DFT results

| crystal | symmetry | system | method | softest optical mode frequency at q = 0 (negative if unstable) [1/cm] |
|---|---|---|---|---|
| La2Mn2O3Te2 | I4/mmm, tetragonal | -2.4% biaxial strain in the (100) plane | r2SCAN | 61.88 |
| ordered In0.2Ga0.8As | R3m, rhombohedral | - | HSE06 | 40.62 |
| Cs2KRbS6 | Cm | - | PET-OMAD-S (machine-learned potential) | 42.80 |
| rock-salt scandium monosulfide | Fm-3m, cubic | -2.25% uniaxial strain along [001], other dimensions held | PET-MAD-S 1.6 (machine-learned potential) | 321.5 |
| Cu2HgPbS4 | I-42m, tetragonal | at 2 GPa | SevenNet-0 (machine-learned potential) | 35.09 |
| Sn2NbS3Se3 | P3m1, trigonal | at 2 GPa | rVV10 | 26.46 |
| Zr3TaC2N2 | R-3m, rhombohedral | +1.5% biaxial strain in the (0001) plane | r2SCAN | 109.0 |
| rhombohedral graphite (C) | R-3m | at 3 GPa | optPBE-vdW | 849.1 |
| BePb2SnTe4 | P2/m, monoclinic | - | PBEsol | -178.5 |
| Nb2Pd | I4/mcm, tetragonal | -2.4% biaxial strain in the (001) plane | PBEsol | 89.60 |
| V2Sn3Se10 | C2/m, monoclinic | - | rVV10 | -92.89 |
| MoCu2Al | P4/mmm, tetragonal | - | PET-OMat-S (machine-learned potential) | 151.4 |